DFT results

- InMgCa (P4/nmm), P = 3 GPa: PET-OMat-S (machine-learned potential) softest optical mode frequency at q = 0 (negative if unstable) 74.00 cm^-1
- SiTe2 (I-42d): DFT-HSE06 volume 34.6 Å^3/atom
- AlYBa2O5 (P21/c), (100) slab, outermost layer O, subsurface Ba, from the bulk band edges: DFT-HSE06 surface electron affinity χ 1.33 eV
- YbCuGa3 (C2/m): DFT-r2SCAN ε_2 at 0.5 eV excluding the intraband (Drude) term 97, ε_2 at 0.75 eV excluding the intraband (Drude) term 73, ε_2 at 1 eV excluding the intraband (Drude) term 33, ε_2 at 1.25 eV excluding the intraband (Drude) term 20, ε_2 at 1.5 eV excluding the intraband (Drude) term 16, ε_2 at 2 eV excluding the intraband (Drude) term 22
- SiS2 (Pna21), under biaxial strain of +0.75% in the (001) plane: HISS theoretical direct gap E_g,dir 4.932 eV, elastic strain energy 0.553 meV per atom, average in-plane stress (σ_xx + σ_yy)/2 (tensile > 0) 0.531 GPa
- WCrSr2O6 (P21/c): r²SCAN+U and HSE06 static k value 21.3
- InAu4Mn (P4/mmm): DFT-r2SCAN resistivity–mean free path product along the worst axis 47.7 ×10⁻¹⁶ Ω m²
- barium chlorapatite (Ba5P3O12Cl): DFT-r2SCAN 5p orbital population per Ba atom (occupied states) 5.9, barycentre of the filled part of the Ba 5p band referenced to the valence band edge E_v -10.21 eV, 3p orbital population per P atom (occupied states) 1.1, barycentre of the filled part of the P 3p band referenced to the valence band edge E_v -4.37 eV, 2p orbital population per O atom (occupied states) 5.2, barycentre of the filled part of the O 2p band referenced to the valence band edge E_v -2.11 eV
- Ga2Sc (Cmcm): BEEF-vdW heat of formation -0.46 eV per atom
- Mg2NiIn (P63/mmc): DFT-r2SCAN volume 18.3 Å^3/atom
- Au2DySi2 (I4/mmm): DFT-r2SCAN shear modulus 48.8 GPa, modulus of elasticity 130 GPa, Poisson ratio (ν) 0.33, density 11.1 g/cc, bulk modulus 128 GPa, universal anisotropy index A^U 0.59
- Si0.90625Sn0.09375/Si0.5Ge0.5 on Si(001): HSE06 + spin-orbit coupling conduction band step from Si0.90625Sn0.09375 to Si0.5Ge0.5 0.213 eV, theoretical energy gap of Si0.90625Sn0.09375 0.693 eV, theoretical energy gap of Si0.5Ge0.5 0.781 eV
- AgPO4 (C2/c): DFT-r2SCAN incompressibility 32 GPa
- Sc4AsTe3 (I4/mmm): DFT-r2SCAN intensity reflection coefficient at 450 nm 30 %, intensity reflection coefficient at 550 nm 26 %, intensity reflection coefficient at 633 nm 20 %, intensity reflection coefficient at 650 nm 19 %
- C8H9NO2 (P21/c): DFT-HSE06 theoretical direct gap E_g^dir 3.89 eV, theoretical E_gap with SO coupling 3.83 eV
- GaNiTi (P63/mmc): DFT-r2SCAN 3d orbital population per Ti atom (occupied states) 2.9, normalized first moment of the occupied Ti 3d projected density of states about E_F -1.98 eV, 3d orbital population per Ni atom (occupied states) 8.8, normalized first moment of the occupied Ni 3d projected density of states about E_F -2.21 eV, 4s orbital population per Ga atom (occupied states) 1.2, normalized first moment of the occupied Ga 4s projected density of states about E_F -7.17 eV
- CsInHfF6 (P312): DFT-r2SCAN absolute value of the nuclear quadrupole coupling constant of indium 61.5 MHz, highest ν_NQR(In) 10.3 MHz, V_zz at the Hf nucleus 7.36 ×10²¹ V/m², η_Q(Hf) 0.00, absolute value of the nuclear quadrupole coupling constant of hafnium 600 MHz, highest ν_NQR(Hf) 129 MHz
- Fe2Ti3VP6O24 (P1): r²SCAN+U spin splitting between the valence band edges 2.51 eV, E_CBM(opposite spin) − E_CBM 0.15 eV
- InYS3 (R-3): DFT-r2SCAN theoretical direct gap E_g^dir 2.37 eV
- ordered AgZn0.5Cd0.5 (I-4m2): HSE03 DOS near E_F (about ±0.2 eV) 0.227 states/eV per atom, average electron speed at the Fermi level 12.99 10⁵ m/s
- Nd2Li2Si3 (Cmcm): DFT-r2SCAN V_zz at the Li nucleus -0.06 ×10²¹ V/m², η_Q(Li) 0.15, absolute value of the nuclear quadrupole coupling constant of lithium 0.054 MHz, highest ν_NQR(Li) 0.027 MHz
- PtRh2W (Ama2): DFT-r2SCAN V_zz at the W nucleus -7.81 ×10²¹ V/m², η_Q(W) 0.41
- Ca2SrTe3 (Immm), N atom occupying a Te lattice site (NTe), Wyckoff 4j, x = 0.5, y = 0, z = 0.17: r²SCAN+rVV10 with HSE06 band edges emission FWHM at 300 K for electron capture in charge state 0 0.43 eV
- KV(HPO3)2 (Cmc21): r²SCAN+U (remark: without LO-TO splitting) ω_max(Γ) 2557 cm^-1